DFT results

According to r2SCAN+rVV10, AuBi₂ [Fm3̄m, No. 225] has an absorptive part of the interband relative permittivity at 0.5 eV of 17, an absorptive part of the interband relative permittivity at 0.75 eV of 28, an absorptive part of the interband relative permittivity at 1 eV of 23, an absorptive part of the interband relative permittivity at 1.25 eV of 14, an absorptive part of the interband relative permittivity at 1.5 eV of 18 and an absorptive part of the interband relative permittivity at 2 eV of 44.